First-principles data

At the r2SCAN meta-GGA level, intermetallic ScMgZr (space group P4mm, #99) shows a mass density of 3.80 g/cm³, an energy of cohesion of 3.81 eV per atom and an electronic DOS g(E_F) of 0.90 per eV per atom.